DFT results

rev-vdW-DF2 run on monoclinic Ta2HfTe6 in No. 12 finished: volume per atom = 27.5 Å³/atom
r2SCAN meta-GGA run on orthorhombic Zr4GeP2 in No. 63 finished: n(Zr 4d) per atom summed over filled states = 3.1, band center ε_4d − EF of occupied Zr states = -2.50 eV, n(Ge 4s) per atom summed over filled states = 1.4, band center ε_4s − EF of occupied Ge states = -8.87 eV, n(Ge 4p) per atom summed over filled states = 3.1, band center ε_4p − EF of occupied Ge states = -2.67 eV